Calculations on YNb5VSn6 in Cmm2 with PET-OMAD-S (machine-learned potential) yield a unit-cell volume (Z = 2) of 529.1 Å³ and a volume per atom of 20.35 Å³.

With r²SCAN, we obtain for monoclinic Pt2CuAgGa4 in Pm a unit-cell volume (Z = 1) of 128.0 Å³ and a volume per atom of 16.00 Å³.

Calculations on hexagonal Sc3NTe3 in P-62m with GGA-PBE yield a unit-cell volume of 175.4 Å³ and a number of formula units Z of 1.

With r2SCAN+rVV10, we obtain for Hg3TcO6 in P-1 a unit-cell volume of 347.0 Å³, a number of atoms in the cell of 20 and a volume per atom of 17.35 Å³.

Calculations on TaVO5 in P21/m with GGA-PBE yield a unit-cell volume (Z = 2) of 184.6 Å³ and a volume per atom of 13.18 Å³.

With r²SCAN, we obtain for orthorhombic Ag2TeS in Cmc21 a unit-cell volume of 398.7 Å³ and a number of formula units Z of 4.

With r2SCAN+U+rVV10, we obtain for triclinic AgCu5Cl12 in P-1 a unit-cell volume (Z = 1) of 383.4 Å³.

Calculations on rhombohedral CuSc4MnSe8 in R3m with HSE yield a unit-cell volume (hexagonal axes, Z = 3) of 1012 Å³.

Calculations on tetragonal FeOF (iron oxyfluoride) in P41212 with r²SCAN (remark: not the ground state) yield a unit-cell volume of 136.9 Å³ and a number of atoms in the cell of 12.

Calculations on C3H6P2O3 in Pmn21 with r2SCAN+rVV10 yield a unit-cell volume (Z = 2) of 295.4 Å³ and a volume per atom of 10.55 Å³.

Calculations on tetragonal Ag8Al in I4/mmm with HSE03 yield a unit-cell volume (Z = 2) of 313.8 Å³.

Calculations on tetragonal SnTiSe4 in P-42c with PET-OMat-S (machine-learned potential) yield a unit-cell volume of 374.5 Å³, a number of atoms in the cell of 12 and a volume per atom of 31.21 Å³.